Calculated properties

Formula  Symmetry  Functional  Result
cubic Pd4InSb12  Im-3, No. 204  r2SCAN+rVV10  energy above the convex hull 53 meV/atom; energy of cohesion 3.39 eV atom⁻¹; N(EF) 0.54 per eV per atom; band-structure Sommerfeld coefficient γ_band 21.6 mJ/(mol K²); ρ 7.75 g/cm3; E_form (SOC) -0.215 eV atom⁻¹
tetragonal La4CuGa3  P4/mmm, No. 123  DFT-r2SCAN  energy above the convex hull 80 meV/atom; energy of cohesion 4.00 eV atom⁻¹; N(EF) 0.68 per eV per atom; band-structure Sommerfeld coefficient γ_band 12.80 mJ/(mol K²); ρ 6.56 g/cm3